{"compound": "NbVIrPt", "space_group": "#47", "method": "DFT-r2SCAN", "450 nm reflectance [%]": 57, "550 nm reflectance [%]": 60, "633 nm reflectance [%]": 58, "650 nm reflectance [%]": 58}